Crystal	Symmetry	Method	Result
ScMgZrZn	F-43m	r2SCAN	unscreened Drude plasma energy 2.50 eV; lowest plasmon energy 13.69 eV; −ε1/ε2 at 633 nm 0.06; solar absorptivity of the opaque material 44 %; daylight transmittance of a 10 nm film 28 %; average interband ε₂ between 800 and 2500 nm 36
GaSnO2	#166	r2SCAN	unscreened Drude plasma energy 6.68 eV; smallest principal Drude plasma energy ħω_p 1.60 eV; lowest plasmon energy 12.80 eV; −ε1/ε2 at 633 nm 6.1; solar absorptivity of the opaque material 34 %
Hf3Zr2Pt2	#12	r2SCAN	unscreened Drude plasma energy 2.90 eV; smallest principal Drude plasma energy ħω_p 2.34 eV; lowest plasmon energy 14.92 eV; −ε1/ε2 at 633 nm 0.03; solar absorptivity of the opaque material 42 %; daylight transmittance of a 10 nm film 22 %
Au5Ga	Cmmm	r2SCAN	unscreened Drude plasma energy 6.85 eV; smallest principal Drude plasma energy ħω_p 6.25 eV; −ε1/ε2 at 633 nm 1.2; solar absorptivity of the opaque material 26 %; daylight transmittance of a 10 nm film 35 %; hyperbolic bandwidth 0.00 eV
AuGeS	Pca21	r2SCAN	unscreened Drude plasma energy 2.84 eV; smallest principal Drude plasma energy ħω_p 2.27 eV; lowest plasmon energy 17.56 eV; solar absorptivity of the opaque material 51 %; daylight transmittance of a 10 nm film 23 %; hyperbolic bandwidth 0.00 eV
AuZnAl4	P4/mmm	r2SCAN	unscreened Drude plasma energy 5.78 eV; smallest principal Drude plasma energy ħω_p 5.02 eV; lowest plasmon energy 15.57 eV; solar absorptivity of the opaque material 40 %; daylight transmittance of a 10 nm film 19 %; hyperbolic bandwidth 0.00 eV
Mg2Ag3Zn2	#12	r2SCAN	unscreened Drude plasma energy 7.30 eV; smallest principal Drude plasma energy ħω_p 6.38 eV; lowest plasmon energy 10.16 eV; −ε1/ε2 at 633 nm 0.53; solar absorptivity of the opaque material 23 %; daylight transmittance of a 10 nm film 20 %
TaW3	#63	r2SCAN	unscreened Drude plasma energy 6.46 eV; smallest principal Drude plasma energy ħω_p 5.86 eV; −ε1/ε2 at 633 nm 0.21; solar absorptivity of the opaque material 37 %; daylight transmittance of a 10 nm film 22 %; hyperbolic bandwidth 0.00 eV
Ta2Ni9Zn	#123	r2SCAN	unscreened Drude plasma energy 2.24 eV; smallest principal Drude plasma energy ħω_p 1.82 eV; lowest plasmon energy 16.24 eV; solar absorptivity of the opaque material 37 %; daylight transmittance of a 10 nm film 12 %; hyperbolic bandwidth 0.00 eV
Ca6Pd5Sn	Immm	r2SCAN	unscreened Drude plasma energy 3.42 eV; smallest principal Drude plasma energy ħω_p 3.01 eV; lowest plasmon energy 10.17 eV; −ε1/ε2 at 633 nm 1.3; solar absorptivity of the opaque material 32 %; daylight transmittance of a 10 nm film 47 %
Sc6SbS5	#12	r2SCAN	unscreened Drude plasma energy 3.68 eV; smallest principal Drude plasma energy ħω_p 3.11 eV; lowest plasmon energy 19.11 eV; −ε1/ε2 at 633 nm 0.32; solar absorptivity of the opaque material 46 %; daylight transmittance of a 10 nm film 66 %
Ru5CuSi4	#123	r2SCAN	unscreened Drude plasma energy 5.32 eV; smallest principal Drude plasma energy ħω_p 3.14 eV; −ε1/ε2 at 633 nm 0.07; solar absorptivity of the opaque material 44 %; daylight transmittance of a 10 nm film 34 %; hyperbolic bandwidth 0.04 eV